Calculated properties

BAl3As3Sb in Ima2
functional: PBE+D3(BJ)
unit cell volume (32 atoms): 697.1 Å³